Computed values

BaLa2Mg3 in P4/mmm; WC; unit cell volume (6 atoms) 194.6 Å³
Ga3LaPd2 in P6/mmm; BLYP; volume of the unit cell 120.0 Å³; number of atoms in the cell 6
CdSc2Se4 in Fd-3m; r2SCAN+rVV10; cell volume V (Z = 8) 1416 Å³; volume per atom 25.28 Å³
O9Pb3SnZr2 in P4mm; PBEsol; volume of the unit cell 212.6 Å³; number of atoms in the cell 15